First-principles data

Formula & Symmetry & Method & Result \\
\hline
Ba$_{2}$ZnGa$_{4}$Si$_{3}$ & P$\bar{4}$m2 & r²SCAN & cell volume V (Z = 1) 215.8 Å³; volume per atom 21.58 Å³ \\
SiSn & Pmna & GGA-PBEsol & cell volume V 209.9 Å³; number of formula units Z 4; volume per atom 26.24 Å³ \\